DFT results

Calculations on InSb2Te [#166] with DFT (r2SCAN) yield a cell volume V (hexagonal axes, Z = 6) of 849.6 Å³.